r2SCAN with spin–orbit coupling run on Al3CoNb2 (P6_3/mmc) finished: μ_orb of Co (spins ∥ c) = 0.101 μB, orbital magnetic moment of niobium with spins along the a axis = -0.003 μB, orbital magnetic moment of cobalt with spins along the a axis = 0.067 μB
r2SCAN with spin–orbit coupling run on TcK2I2Br4 (C2/m) finished: Br orbital moment for magnetization along the b axis = 0.003 μB
r2SCAN with spin–orbit coupling run on Hf3Co2Ru (P4/mmm) finished: μ_orb of Co (spins ∥ c) = 0.067 μB, orbital magnetic moment of cobalt with spins along the a axis = 0.066 μB, orbital magnetic moment of ruthenium with spins along the a axis = 0.006 μB
r2SCAN with spin–orbit coupling run on CoCu4S4 (I-42m) finished: orbital magnetic moment of cobalt with spins along the a axis = 0.072 μB
r2SCAN with spin–orbit coupling run on Hf2TaMn9 (R-3m) finished: orbital moment per Hf atom for M ∥ [0.50 1 0.01] = -0.016 μB, orbital magnetic moment of hafnium with spins along the a axis = -0.018 μB
r2SCAN with spin–orbit coupling run on MnPd6Cu (Fm-3m) finished: Pd orbital magnetic moment (spin quantization axis along [1 −1 0]) = 0.003 μB
r2SCAN with spin–orbit coupling run on CoS (P4/nmm) finished: μ_orb of S (spins ∥ c) = 0.003 μB, orbital magnetic moment of sulfur with spins along the a axis = 0.002 μB
r2SCAN with spin–orbit coupling run on YMnFeB2 (I-4m2) finished: μ_orb of Fe (spins ∥ c) = 0.041 μB
r2SCAN with spin–orbit coupling run on Ga6RhCo5 (Cmmm) finished: orbital magnetic moment of rhodium with spins along the a axis = 0.001 μB, Rh orbital moment for magnetization along the b axis = 0.002 μB
r2SCAN with spin–orbit coupling run on GaRu4Mn2Ge (R-3m) finished: orbital magnetic moment of manganese with spins along the a axis = 0.032 μB
r2SCAN with spin–orbit coupling run on L10 PtCo (P4/mmm) finished: μ_orb of Co (spins ∥ c) = 0.101 μB, orbital magnetic moment of platinum with spins along the a axis = 0.079 μB
r2SCAN with spin–orbit coupling run on TiCrGaO6 (P4_2nm) finished: μ_orb of Cr (spins ∥ c) = -0.019 μB, orbital magnetic moment of chromium with spins along the a axis = -0.018 μB
r2SCAN with spin–orbit coupling run on AlIr2Co2Mn2Si (P-4m2) finished: Si orbital magnetic moment (spin quantization axis along [110]) = 0.002 μB
r2SCAN with spin–orbit coupling run on CsVF3 (Pm-3m) finished: orbital magnetic moment of vanadium with spins along the a axis = -0.027 μB
r2SCAN with spin–orbit coupling run on Au6PtMn (C2/m) finished: Pt orbital moment for magnetization along the b axis = 0.003 μB
r2SCAN with spin–orbit coupling run on NiCo3 (Cmmm) finished: orbital magnetic moment of nickel with spins along the a axis = 0.043 μB
r2SCAN with spin–orbit coupling run on CoFe2 (I4/mmm) finished: orbital magnetic moment of cobalt with spins along the a axis = 0.062 μB
r2SCAN with spin–orbit coupling run on CoFe6 (R-3) finished: μ_orb of Co (spins ∥ c) = 0.063 μB, orbital magnetic moment of cobalt with spins along the a axis = 0.069 μB
r2SCAN with spin–orbit coupling run on Cr2VB6 (P6/mmm) finished: orbital magnetic moment of chromium with spins along the a axis = -0.016 μB
r2SCAN with spin–orbit coupling run on Cu6RhNi2 (P-6m2) finished: μ_orb of Ni (spins ∥ c) = 0.038 μB, orbital magnetic moment of nickel with spins along the a axis = 0.029 μB
r2SCAN with spin–orbit coupling run on Pt2PdCr (P4/mmm) finished: μ_orb of Cr (spins ∥ c) = 0.043 μB, orbital magnetic moment of chromium with spins along the a axis = 0.067 μB
r2SCAN with spin–orbit coupling run on AlIrVHf (F-43m) finished: orbital magnetic moment of hafnium with spins along the a axis = 0.012 μB, orbital magnetic moment of vanadium with spins along the a axis = -0.008 μB, orbital magnetic moment of iridium with spins along the a axis = -0.007 μB
r2SCAN with spin–orbit coupling run on AuFe4V (F-43m) finished: orbital magnetic moment of vanadium with spins along the a axis = -0.017 μB, orbital magnetic moment of iron with spins along the a axis = 0.032 μB, orbital magnetic moment of gold with spins along the a axis = 0.040 μB
r2SCAN with spin–orbit coupling run on CrNbSi (Pnma) finished: μ_orb of Nb (spins ∥ c) = -0.004 μB, orbital magnetic moment of niobium with spins along the a axis = -0.002 μB